Computed values

| Formula | Space group | Method | Result |
|---|---|---|---|
| Pt2AgZn6 | C2/m | r²SCAN | G 38.7 GPa; Young's modulus (Y) 106 GPa; ν 0.37; mass density 11.4 g/cm3; bulk modulus under hydrostatic loading 138 GPa; universal anisotropy 1.9 |
| orthorhombic Zr6AgIn5 | Cmmm | r²SCAN | G 47.1 GPa; Young's modulus (Y) 123 GPa; ν 0.30; mass density 7.89 g/cm3; bulk modulus under hydrostatic loading 102 GPa; universal anisotropy 1.2 |
| triclinic C7H9AgF4O4S2 | P-1 | r2SCAN+rVV10 | G 5.9 GPa; Young's modulus (Y) 15.9 GPa; ν 0.35; mass density 2.35 g/cm3; bulk modulus under hydrostatic loading 16.8 GPa; universal anisotropy 2.8 |
| tetragonal Ca3AgZn2 | P4/mmm | r²SCAN | G 20.0 GPa; Young's modulus (Y) 50.9 GPa; ν 0.28; mass density 4.04 g/cm3; bulk modulus under hydrostatic loading 37.8 GPa; universal anisotropy 0.67 |
| tetragonal PrMo2Si2C | P4/mmm | r²SCAN | G 103 GPa; Young's modulus (Y) 259 GPa; ν 0.26; mass density 6.86 g/cm3; bulk modulus under hydrostatic loading 177 GPa; universal anisotropy 0.34 |
| orthorhombic Al2TaMo2N6 | Cmcm | r²SCAN | G 192 GPa; Young's modulus (Y) 467 GPa |
| tetragonal ordered ScPd2Ga0.5Al0.5 | P4/mmm | r²SCAN | G 40.6 GPa; Young's modulus (Y) 111 GPa; ν 0.37; mass density 7.98 g/cm3; bulk modulus under hydrostatic loading 142 GPa; universal anisotropy 0.72 |
| ScV6Ge6 | P6/mmm | r²SCAN | G 108 GPa; Young's modulus (Y) 262 GPa; ν 0.22; mass density 6.70 g/cm3; bulk modulus under hydrostatic loading 154 GPa; universal anisotropy 0.00 |